| Crystal | Symmetry | Method | CBM effective mass [m0] |
|---|---|---|---|
| monoclinic La₂MgNiO₆ | C2/m, no. 12 | r2SCAN+U | 1.30 |